{"compound": "Cs3LiSn4", "space_group": "Pmmn", "system": "no spin", "method": "r2SCAN", "formation energy [eV per atom]": -0.41}
{"compound": "actinium nitride", "space_group": "#225", "method": "PBE", "formation energy [eV per atom]": -1.03}
{"compound": "Mn₅BiTe₈", "space_group": "#156", "method": "r²SCAN+rVV10", "formation energy [eV per atom]": -0.42}
{"compound": "ZrTiCuAs", "space_group": "P4/nmm", "method": "r2SCAN", "formation energy [eV per atom]": -0.57}